Calculated properties

With PBEsol+DMFT, we obtain for Sr4Rh2Au2CN (space group I4/mmm) a largest long-lived d-shell local moment in the paramagnetic state of 0.000 μ_B, a largest instantaneous d-electron local moment of 1.185 μ_B and a mass enhancement m*/m of 1.022.
Calculations on the (100) surface plane of zirconium titanium silicide (ZrTiSi) (space group P4/nmm) (7.5 Å thick) with WC (remark: doubtful: it includes the strain energy of another functional's geometry) yield an E_surf of 2.45 J/m^2.
Calculations on TlMoCl5 (space group P-1) with r2SCAN+U+rVV10 yield an absolute local spin moment on Mo including SOC of 1.43 μ_B and a net spin moment μS from a spin-orbit calculation of 2.00 μB per formula unit.
Calculations on sodium plutonium copper antimonide (Na2PuCuSb2) (space group Pmc21) with r2SCAN+rVV10 yield an absolute local spin moment on Pu including SOC of 4.75 μ_B.
With DFT-r2SCAN, we obtain for yttrium zirconium silicide (Y4ZrSi3) (space group P-31m) a net spin moment of 0.02 Bohr magnetons per atom.
With DFT-r2SCAN, we obtain for intermetallic Pt2NbAl (space group P4/mmm) a real permittivity ε′ at 633 nm of -2.0 and an ε″(633 nm) of 16.
With DFT-r2SCAN, we obtain for intermetallic TaW2Mo5 (space group I4/mmm) an orbital-resolved DOS at EF for Ta 5d (eV⁻¹ per Ta atom) of 0.23, an orbital-resolved DOS at EF for W 5d (eV⁻¹ per W atom) of 0.29 and an orbital-resolved DOS at EF for Mo 4d (eV⁻¹ per Mo atom) of 0.48.
Calculations on scandium indium aluminum nitride (ScIn3AlN5) (space group Imm2) with DD-PBE0 yield a computed Eg (direct) of 1.601 eV.
With DFT-r2SCAN, we obtain for Y5GeP4 (space group I4/m) an unscreened plasma energy of the conduction electrons of 2.87 eV, a lowest of the three principal unscreened plasma energies of 2.56 eV, an energy of the lowest plasmon mode of 16.20 eV, a solar absorptivity of the opaque material of 61 %, a luminous transmittance of a 10 nm thick film of 48 % and a width of the energy range where the principal components of Re ε differ in sign of 0.00 eV.
With r2SCAN+rVV10 shifted to the HSE06 gap, we obtain for potassium platinum chloride (K2PtCl4) (space group P4/mmm) an optical absorption edge at 1 μm⁻¹ (direct transitions only) of 5.40 eV, a computed onset energy in excess of the band gap Eg of 2.12 eV, an optical absorption edge at 10 μm⁻¹ (direct transitions only) of 5.74 eV, a direct absorption coefficient at 589 nm of 0.00 per μm and a limiting efficiency of a 0.5-micrometre-thick solar cell based on the direct absorption spectrum of 0.0 %.
Calculations on strontium silver copper silicide (SrAgCuSi2) (space group F222) with DFT-r2SCAN (remark: doubtful: the k-mesh, or the interpolation on it, may be too coarse) yield a unit-cell edge length a of 6.045 Å and a lattice parameter b of 6.081 Å.
With r2SCAN+D3(BJ)-ATM, we obtain for CaSiTeO6 (space group P-6c2) (+4.5% uniaxial strain along [0001]) a lowest zone-center optical phonon frequency (negative if imaginary) of 56.77 cm^-1, an orientationally averaged electronic relative permittivity εr,∞ of 3.148, a long-wavelength refractive index n∞ averaged over polarisation directions of 1.774 and a ne − no of -0.136.
Calculations on NiPdNbTe3 (space group P21/m) with r2SCAN+rVV10 yield a plasma energy of 2.09 eV, a root mean square (RMS) electron velocity on the Fermi surface of 2.96 ×10⁵ m/s, a ρ0λ product of 37.4 ×10⁻¹⁶ Ω m², a minimum plasma energy ħω_p of 0.91 eV, a maximum plasma frequency of 3.12 eV and a resistivity scaling figure of merit ρλ for the best axis of 18.7 ×10⁻¹⁶ Ω m².
Calculations on KCoNpCl6 (space group P312) with r2SCAN+U+rVV10 yield a density of states effective mass for electrons of 15 m_e, a Nc at 300 K of 1.4e+21 cm^-3, an E(next same-spin CB) − E(lowest CB) of 0.54 eV, a hole mass of 34 m_e, a hole density-of-states effective mass of 13 m_e and a valence band effective density of states Nv at 300 K of 1.2e+21 cm^-3.
With r2SCAN+rVV10, we obtain for plutonium antimonide (Pu3Sb) (space group Pm-3m) an ε″ (interband, 0.5 eV) of 39, an ε″ (interband, 0.75 eV) of 39, an ε″ (interband, 1 eV) of 25, an ε″ (interband, 1.25 eV) of 31, an ε″ (interband, 1.5 eV) of 28 and an ε″ (interband, 2 eV) of 20.
Calculations on Au2Ga2SiO4 (space group P3) with DFT-r2SCAN yield an E_form of -1.72 eV per atom.
With DFT-r2SCAN, we obtain for intermetallic Y2ZrGa9 (space group P4/mmm) a perceptual lightness L* of 85, a CIELAB a* (+ red, − green) of -1, a CIELAB b* of 0.00 and a chroma in the CIE L*a*b* colour space of 1.
With RPA+ on HSE06's orbitals, we obtain for interstitial tantalum (Ta_i) diffusion in 3C-SiC (singly positive) (remark: r2SCAN's barrier changed by -0.30 eV from the smaller supercell to the larger, so it may not be converged in the cell's size; In r2SCAN, at the lowest form, the triplet lies only +0.33 eV from the closed shell before it relaxes, and it has a path only in the smaller cell; In earlier runs, with the minimum in another orientation, r2SCAN's value in the smaller cell differed from the larger cell's by 0.22 eV; HSE06's gap at that k-point is only 0.28 eV in one structure, and the RPA is unsure at small gaps; this method missed its lab check) a migration energy barrier for 3D percolation of 1.16 eV.
With DFT-r2SCAN, we obtain for lanthanum nickel silicide (LaNi4Si) (space group Cmmm) a 400–700 nm absorption cross section per volume of a sphere in water in the small-particle limit of 20 μm²/μm³ and a 700–1350 nm absorption cross section per volume of a sphere in water in the small-particle limit of 4.2 μm²/μm³.
Calculations on intermetallic TaNi4 (space group R-3m) with PET-OMat-S (machine-learned potential) yield a V/N of 12.6 Å3/atom.
Calculations on Ni3RhSi2 (space group Pmc21) with DFT-r2SCAN yield a stiffness coefficient c44 of 62.5 GPa, a stiffness coefficient c55 of 130 GPa and a stiffness coefficient c66 of 86.8 GPa.
Calculations on Ta8CN7 (space group Fm-3m) with DFT-r2SCAN yield a plasma energy of 7.64 eV, a root mean square (RMS) electron velocity on the Fermi surface of 7.92 ×10⁵ m/s and a ρ0λ product of 6.97 ×10⁻¹⁶ Ω m².
Calculations on the (001) surface plane of triclinic Mo2Ag2O7 (top layer Ag, then O, from the bulk band edges) with DFT-HSE06 yield a surface electron affinity (EA) of 3.67 eV.
Calculations on ScRuGe (space group Pnma) with DFT-r2SCAN yield a spectral reflectance R(λ) at 450 nm of 46 %, a spectral reflectance R(λ) at 550 nm of 50 %, a spectral reflectance R(λ) at 633 nm of 50 % and a spectral reflectance R(λ) at 650 nm of 50 %.